compound & symmetry & functional & result \\
\hline
Ce6C2NCl3 & C2/m & DFT-r2SCAN & cell volume (24 atoms) 515.0 Å³ \\
Nb3Ru & Pm-3n & DFT-r2SCAN & cell volume (Z = 2) 135.9 Å³ \\
MnAl6 & Cmcm & DFT-HSE06 & cell volume 418.8 Å³; number of formula units Z 4 \\
AlNbRh2 & Fm-3m & DFT-r2SCAN & cell volume (Z = 4) 238.6 Å³ \\
Ge2HfV2Zr & P4mm & DFT-PBEsol & cell volume (6 atoms) 97.49 Å³ \\
Cd4SSe3 & P-43m & SevenNet-l3i5 (machine-learned potential) & cell volume (8 atoms) 231.8 Å³ \\
Rb2PtH6 & Fm-3m & DFT-r2SCAN & cell volume 615.2 Å³; number of atoms in the cell 36 \\
GeSb2SnTe5 & R3m & rVV10 & cell volume (hexagonal axes, 27 atoms) 905.4 Å³ \\
AuPd5Sn3 & P63/mcm & r2SCAN+SOC & cell volume 308.3 Å³; number of atoms in the cell 18 \\
In3Li2P5Zn2 & I-4m2 & r2SCAN+rVV10 & cell volume 490.1 Å³; number of atoms in the cell 24 \\
C4H12N2O10Se2V2 & P21/c & r2SCAN+rVV10 & cell volume (64 atoms) 586.2 Å³ \\
Hf3S4Ti & Fmm2 & PET-OMAD-S (machine-learned potential) & cell volume 516.6 Å³; number of formula units Z 4 \\
As4CdPb2Zn & I-4 & PET-MAD-S 1.6 (machine-learned potential) & cell volume 451.4 Å³; number of formula units Z 2 \\
B6Nb2Y & P6/mmm & MACE-MPA-0 (machine-learned potential) & cell volume 91.68 Å³; number of atoms in the cell 9 \\
D022 VAl3 & I4/mmm & PET-OMat-S (machine-learned potential) & cell volume 117.7 Å³; number of formula units Z 2 \\
Si4TiZr & F222 & DFT-PBEsol & cell volume 361.6 Å³; number of formula units Z 4 \\